According to r²SCAN, LaSn2Sb [P4/mmm] has a volume of the conventional unit cell (Z = 1) of 112.1 Å³.